{"compound": "Sr3CaSe4", "space_group": "Cmmm, orthorhombic", "method": "r2SCAN+rVV10 shifted to the HSE06 gap", "refractive index at long wavelengths": 2.19, "electronic permittivity": 4.81, "refractive index at 589 nm": 2.30, "birefringence at long wavelengths": 0.001, "birefringence at 589 nm": 0.001, "Abbe number": 15}
{"compound": "Cu2MgSiS4", "space_group": "Pmn2_1, orthorhombic", "method": "r2SCAN shifted to the HSE06 gap", "refractive index at long wavelengths": 2.39, "electronic permittivity": 5.69, "refractive index at 589 nm": 2.50, "birefringence at long wavelengths": 0.057, "birefringence at 589 nm": 0.071, "Abbe number": 16}
{"compound": "BaTiO3", "space_group": "P63/mmc", "method": "r2SCAN shifted to the HSE06 gap", "refractive index at long wavelengths": 2.18, "electronic permittivity": 4.74, "refractive index at 589 nm": 2.25, "birefringence at long wavelengths": 0.075, "birefringence at 589 nm": 0.086, "Abbe number": 21, "experiment": "BaTiO3 (P4mm): electronic permittivity = 5.76 (square of refractive index); BaTiO3 (perovskite): refractive index = 2.4 (single crystal, n0); BaTiO3 (tetragonal, P4mm): size of the birefringence = 0.072 (single crystal, at 546.1 nm)"}
{"compound": "Na3Y2PuO6", "space_group": "C2/m, monoclinic", "method": "r2SCAN shifted to the HSE06 gap", "refractive index at long wavelengths": 1.86, "electronic permittivity": 3.45, "refractive index at 589 nm": 1.90, "birefringence at long wavelengths": 0.146, "birefringence at 589 nm": 0.170, "Abbe number": 25}
{"compound": "Li2Mn3PuS6", "space_group": "C2/m, monoclinic", "method": "r2SCAN shifted to the HSE06 gap", "refractive index at long wavelengths": 3.11, "electronic permittivity": 9.67, "refractive index at 589 nm": 2.78, "birefringence at long wavelengths": 0.188, "birefringence at 589 nm": 0.224, "onset of direct absorption at 1 per μm [eV]": 1.24}
{"compound": "Na2MnGeF6", "space_group": "R3, rhombohedral", "method": "r2SCAN+U shifted to the HSE06 gap", "refractive index at long wavelengths": 1.57, "electronic permittivity": 2.47, "refractive index at 589 nm": 1.60, "birefringence at long wavelengths": 0.003, "birefringence at 589 nm": 0.001, "Abbe number": 33}
{"compound": "Sr2Pb2EuCu3O8", "space_group": "P4/mmm, tetragonal", "method": "r2SCAN shifted to the HSE06 gap", "refractive index at long wavelengths": 2.50, "electronic permittivity": 6.25, "refractive index at 589 nm": 3.17, "birefringence at long wavelengths": 0.245, "birefringence at 589 nm": 0.682, "onset of direct absorption at 1 per μm [eV]": 1.97}
{"compound": "Na2Ag2CuCl6", "space_group": "C2/m, monoclinic", "method": "r2SCAN shifted to the HSE06 gap", "refractive index at long wavelengths": 2.09, "electronic permittivity": 4.35, "refractive index at 589 nm": 2.31, "birefringence at long wavelengths": 0.292, "birefringence at 589 nm": 0.342, "onset of direct absorption at 1 per μm [eV]": 1.74}
{"compound": "SrYCuTe3", "space_group": "P2_1/m, monoclinic", "method": "r2SCAN+rVV10 shifted to the HSE06 gap", "refractive index at long wavelengths": 2.77, "electronic permittivity": 7.66, "refractive index at 589 nm": 3.16, "birefringence at long wavelengths": 0.105, "birefringence at 589 nm": 0.227, "onset of direct absorption at 1 per μm [eV]": 1.98}
{"compound": "RbPO3", "space_group": "P2_1/c, monoclinic", "method": "r2SCAN shifted to the HSE06 gap", "refractive index at long wavelengths": 1.54, "electronic permittivity": 2.37, "refractive index at 589 nm": 1.55, "birefringence at long wavelengths": 0.021, "birefringence at 589 nm": 0.021, "Abbe number": 82}
{"compound": "CsCd2NpBr8", "space_group": "P-3, trigonal", "method": "r2SCAN+rVV10 shifted to the HSE06 gap", "refractive index at long wavelengths": 1.83, "electronic permittivity": 3.35, "refractive index at 589 nm": 1.87, "birefringence at long wavelengths": 0.046, "birefringence at 589 nm": 0.055, "Abbe number": 27}
{"compound": "AgIrCl6", "space_group": "C2, monoclinic", "method": "r2SCAN+rVV10 shifted to the HSE06 gap", "refractive index at long wavelengths": 3.80, "electronic permittivity": 14.4, "refractive index at 589 nm": 1.92, "birefringence at long wavelengths": 1.091, "birefringence at 589 nm": 0.542, "onset of direct absorption at 1 per μm [eV]": 0.93}
{"compound": "Ba4MgTa10O30", "space_group": "Imm2", "method": "r2SCAN shifted to the HSE06 gap", "refractive index at long wavelengths": 2.10, "electronic permittivity": 4.41, "refractive index at 589 nm": 2.16, "birefringence at long wavelengths": 0.046, "birefringence at 589 nm": 0.055, "Abbe number": 28}
{"compound": "Zn2GeF8", "space_group": "C2/m, monoclinic", "method": "r2SCAN shifted to the HSE06 gap", "refractive index at long wavelengths": 1.49, "electronic permittivity": 2.22, "refractive index at 589 nm": 1.50, "birefringence at long wavelengths": 0.009, "birefringence at 589 nm": 0.009, "Abbe number": 90}
{"compound": "UTiCl6", "space_group": "C2/m", "method": "r2SCAN+U+rVV10 shifted to the HSE06 gap", "refractive index at long wavelengths": 2.60, "electronic permittivity": 6.74, "refractive index at 589 nm": 1.69, "birefringence at long wavelengths": 1.705, "birefringence at 589 nm": 1.295, "onset of direct absorption at 1 per μm [eV]": 0.96}
{"compound": "BaErF5", "space_group": "C2/c", "method": "r2SCAN shifted to the HSE06 gap", "refractive index at long wavelengths": 1.54, "electronic permittivity": 2.38, "refractive index at 589 nm": 1.55, "birefringence at long wavelengths": 0.016, "birefringence at 589 nm": 0.017, "Abbe number": 100}
{"compound": "C10H12N4O3", "space_group": "P2_1, monoclinic", "method": "r2SCAN+rVV10 shifted to the HSE06 gap", "refractive index at long wavelengths": 1.76, "electronic permittivity": 3.08, "refractive index at 589 nm": 1.80, "birefringence at long wavelengths": 0.333, "birefringence at 589 nm": 0.378, "Abbe number": 25}
{"compound": "Na2CdUSe4", "space_group": "P2/m, monoclinic", "method": "r2SCAN+rVV10 shifted to the HSE06 gap", "refractive index at long wavelengths": 2.36, "electronic permittivity": 5.58, "refractive index at 589 nm": 2.51, "birefringence at long wavelengths": 0.209, "birefringence at 589 nm": 0.312, "onset of direct absorption at 1 per μm [eV]": 2.68}
{"compound": "SrCaMn2O6", "space_group": "I-42m", "method": "r2SCAN+U shifted to the HSE06 gap", "refractive index at long wavelengths": 2.61, "electronic permittivity": 6.80, "refractive index at 589 nm": 3.00, "birefringence at long wavelengths": 0.025, "birefringence at 589 nm": 0.067, "onset of direct absorption at 1 per μm [eV]": 2.49}
{"compound": "Ba2PrUO6", "space_group": "I4/m, tetragonal", "method": "r2SCAN+U shifted to the HSE06 gap", "refractive index at long wavelengths": 1.99, "electronic permittivity": 3.95, "refractive index at 589 nm": 2.03, "birefringence at long wavelengths": 0.035, "birefringence at 589 nm": 0.037, "Abbe number": 36}
{"compound": "Rb2Sr(CO3)2", "space_group": "R-3m, rhombohedral", "method": "r2SCAN shifted to the HSE06 gap", "refractive index at long wavelengths": 1.58, "electronic permittivity": 2.49, "refractive index at 589 nm": 1.59, "birefringence at long wavelengths": 0.129, "birefringence at 589 nm": 0.136, "Abbe number": 66}
{"compound": "Fr2KLaCl6", "space_group": "Fm-3m", "method": "r2SCAN+rVV10 shifted to the HSE06 gap", "refractive index at long wavelengths": 1.65, "electronic permittivity": 2.71, "refractive index at 589 nm": 1.67, "Abbe number": 42, "onset of direct absorption at 1 per μm [eV]": 6.33, "calculated onset above band gap [eV]": 0.11}
{"compound": "hexagonal elpasolite Cs2NaAlF6", "method": "r2SCAN shifted to the HSE06 gap", "refractive index at long wavelengths": 1.47, "electronic permittivity": 2.17, "refractive index at 589 nm": 1.48, "birefringence at long wavelengths": 0.003, "birefringence at 589 nm": 0.003, "Abbe number": 100}
{"compound": "Li2PbRuF8", "space_group": "C2/m, monoclinic", "method": "r2SCAN shifted to the HSE06 gap", "refractive index at long wavelengths": 1.64, "electronic permittivity": 2.69, "refractive index at 589 nm": 1.66, "birefringence at long wavelengths": 0.094, "birefringence at 589 nm": 0.103, "onset of direct absorption at 1 per μm [eV]": 2.76}